DFT results

| formula | symmetry | system | functional | remark | result |
|---|---|---|---|---|---|
| C6H18N4O6 | No. 14 | - | HSE06 hybrid DFT | - | calculated energy gap 5.67 eV |
| InGeSe3 | No. 162 | neutral In-site vacancy (V_In), In-rich conditions | r2SCAN+rVV10 | ends as Se on In's site beside a vacancy of Se | E_f 4.18 eV |
| LaMg4Ru | Pmma | - | r2SCAN meta-GGA | - | Drude plasma frequency 3.41 eV; Fermi-surface rms average of vF 4.15 ×10⁵ m/s; product of electrical resistivity ρ and carrier mean free path λ 18.8 ×10⁻¹⁶ Ω m²; plasma frequency along the direction where it is lowest 2.79 eV; maximum plasma frequency 3.92 eV; figure of merit ρλ along the optimal transport axis 14.7 ×10⁻¹⁶ Ω m² |
| Ti2MnFeIr2Ga2 | No. 115 | - | r2SCAN with spin–orbit coupling | - | orbital moment per Ti atom (M ∥ c) -0.006 μ_B |
| iron-chromium-boron glass (80 at.% Fe, 5 at.% Cr and 15 at.% B) | - | - | r2SCAN meta-GGA | a learned potential made the glass; this method failed its lab check | κL(300 K) 0.95 W/(m K) |
| Mn4FeCo10Si5 | R-3m | - | r2SCAN meta-GGA | - | μ_Fe 2.99 μ_B |
| Ba2GaSnAs | P21/m | - | r2SCAN with spin–orbit coupling | The undoped crystal's own electrons and holes change the coefficient by 10 μV/K or more up to 10¹⁹ per cm³ at 300 K, up to 10²⁰ at 600 K and up to 10²⁰ at 900 K, and the second set's often at heavier doping and lower temperature too. Those values hang on the gap, and on giving electrons and holes the same relaxation time. r2SCAN usually makes a gap too narrow. HSE06 gives these bands a gap of 0.22 eV | smallest principal value of intrinsic σ/τ at 300 K 0.39 ×10¹⁸ per Ω m s; smallest principal value of intrinsic σ/τ at 600 K 1.3 ×10¹⁸ per Ω m s; smallest principal value of intrinsic σ/τ at 900 K 2.3 ×10¹⁸ per Ω m s |
| Sr3Ni2Ga9 | No. 71 | - | r2SCAN meta-GGA | - | spectral width of the hyperbolic regime 0.00 eV; average interband contribution to Im(ε) in the 800–2500 nm range 37 |